Formula & Symmetry & Functional & Remark & E_form [eV per atom] \\
\hline
FeRhO2(SO4) & P-1 & r2SCAN+U+rVV10 & - & -1.31 \\
CoCuNi2 & P4/mmm & LDA & doubtful: it includes the strain energy of another functional's geometry & 0.02 \\
AlMnNbNi & F-43m & MACE-MPA-0 (machine-learned potential) & - & -0.29 \\
AgHf3 & Pm-3n & r2SCAN & - & 0.07 \\
As3BGa2InP & Cm & r2SCAN & - & -0.20 \\
AlPa3 & Pm-3m & r2SCAN & - & -0.12 \\
AsClEuO2 & P21/m & r2SCAN & - & -2.13 \\
In3Ir2Sr3 & Cmcm & r2SCAN & - & -0.47 \\
CdF6Pb & R-3 & LDA & doubtful: it includes the strain energy of another functional's geometry & -2.18 \\
PdPtTe6Zn & P312 & LDA & doubtful: it includes the strain energy of another functional's geometry & -0.30 \\
Ca2P3Pt7Zr & I-4m2 & r2SCAN & - & -1.12 \\
FMnPSr & P4/nmm & r2SCAN & - & -2.26 \\
CSc & Pnma & PBEsol & - & -0.54 \\
BiPt2Sc5 & I4/mcm & r2SCAN & - & -0.96 \\
TmAu3 & Pmmn & r2SCAN+D4 & - & -0.79 \\
C2MgN2Zr3 & P-4m2 & r2SCAN & - & -1.25 \\
La3Al2 & Immm & SG4 & - & -0.31 \\
O4PdRa2 & I4/mmm & r2SCAN & - & -1.85 \\
Ho6WO12 & R-3 & r2SCAN & - & -3.69 \\
AsNi3 & I-4 & r2SCAN & - & -0.16 \\
AlCuMnNi & F-43m & r2SCAN & - & -0.35 \\
CCrGaMn & R3m & r2SCAN & - & -0.10 \\
Cu2RhSc & I4/mmm & r2SCAN & - & -0.47 \\
SiS2F12 & R-3 & r2SCAN+rVV10 & - & -2.33 \\
Al2ScPd2 & C2/m & LDA & - & -0.83 \\
NbPdGe & Pnma & PET-OMat-S (machine-learned potential) & - & -0.51 \\
V2Pb & I4/mmm & LDA & doubtful: it includes the strain energy of another functional's geometry & 0.21 \\
chalcopyrite MgSnAs2 & I-42d & HSE06 & - & -0.41 \\
MnSSe3Y2 & R-3m & PET-OMat-S (machine-learned potential) & - & -1.52 \\
Bi2La & Pnma & PBEsol & - & -0.76 \\
B10HgNb2O2Ti4 & P-6m2 & r2SCAN & - & -1.22 \\
BiCoPt5 & P4/mmm & r2SCAN & - & -0.09 \\